SCAN predicts that CsRb2Au3As2 (space group R-3m) has a unit cell volume (hexagonal axes, 24 atoms) of 742.3 Å³.

PBEsol gives lanthanum yttrium oxide (LaYO3) (space group P3m1) a unit cell volume (5 atoms) of 73.12 Å³.